Simulation summary

## Sc2Fe3Ir (space group P6_3/mmc, hexagonal)
DFT (r2SCAN) results
unit cell volume: 182.3 Å³
number of atoms in the cell: 12

## NaCl-type SnAs
DFT-PBE results
cell volume V (8 atoms): 195.5 Å³

## LaGaSn (space group P3m1, trigonal)
r2SCAN+rVV10 results
unit cell volume: 80.10 Å³
number of atoms in the cell: 3

## CsNaCdS2 (space group I-4m2)
LDA+U results
unit-cell volume: 254.8 Å³
number of atoms in the cell: 10

## Co2GaGe (space group Fm-3m, cubic)
DFT (LDA) results
conventional cell volume (Z = 4): 181.7 Å³
volume per atom: 11.36 Å³

## rhombohedral LaAlO3 (space group R-3c, rhombohedral)
SevenNet-0 (machine-learned potential) results
unit cell volume (hexagonal axes, 30 atoms): 334.4 Å³
volume per atom: 11.15 Å³

## Cd2HgMgTe4 (space group P1, triclinic)
vdW-DF3-opt1 results
unit cell volume: 276.3 Å³
number of formula units Z: 1

## LiGaSn2O6 (space group R3)
SevenNet-0+D3(BJ) (machine-learned potential) results
unit cell volume (hexagonal axes): 333.1 Å³
number of atoms in the cell: 30

## Ba2AuCu (space group Amm2, orthorhombic)
PET-OMAD-S (machine-learned potential) results
cell volume: 248.0 Å³
number of atoms in the cell: 8

## trigonal Te (space group P3121)
PET-OMAD-S (machine-learned potential) results
unit cell volume: 95.47 Å³
number of atoms in the cell: 3

## double perovskite Ba2MgWO6 (space group Fm-3m)
PET-OMat-S (machine-learned potential) results
volume of the unit cell: 557.2 Å³
number of formula units Z: 4

## PtS2 (space group Fd-3m)
MS-B86bl results
cell volume V (48 atoms): 1018 Å³